First-principles data

Heusler Pd$_2$ZrAl
functional: r²SCAN
spin polarisation of the current, negative for the minority spin: 0.00 %
lowest plasma frequency of any direction: 4.69 eV
highest plasma frequency of any direction: 4.69 eV
resistivity times mean free path: 11.0 10⁻¹⁶ Ω m²
resistivity times mean free path, along the best axis: 11.0 10⁻¹⁶ Ω m²
resistivity times mean free path, along the worst axis: 11.0 10⁻¹⁶ Ω m²

eta-AuSn$_4$ (space group Ccce)
functional: r²SCAN
spin polarisation of the current, negative for the minority spin: 0.00 %
lowest plasma frequency of any direction: 5.37 eV
highest plasma frequency of any direction: 5.66 eV
resistivity times mean free path: 14.6 10⁻¹⁶ Ω m²
resistivity times mean free path, along the best axis: 13.2 10⁻¹⁶ Ω m²
resistivity times mean free path, along the worst axis: 15.6 10⁻¹⁶ Ω m²

V$_2$SnC MAX phase (space group P6$_3$/mmc)
functional: r²SCAN
spin polarisation of the current, negative for the minority spin: 0.00 %
lowest plasma frequency of any direction: 3.67 eV
highest plasma frequency of any direction: 5.04 eV
resistivity times mean free path: 11.1 10⁻¹⁶ Ω m²
resistivity times mean free path, along the best axis: 9.1 10⁻¹⁶ Ω m²
resistivity times mean free path, along the worst axis: 20.2 10⁻¹⁶ Ω m²

GeSbTe$_3$ (space group R3m)
functional: r²SCAN
spin polarisation of the current, negative for the minority spin: 0.00 %
lowest plasma frequency of any direction: 4.09 eV
highest plasma frequency of any direction: 4.77 eV
resistivity times mean free path: 16.9 10⁻¹⁶ Ω m²
resistivity times mean free path, along the best axis: 15.8 10⁻¹⁶ Ω m²
resistivity times mean free path, along the worst axis: 19.6 10⁻¹⁶ Ω m²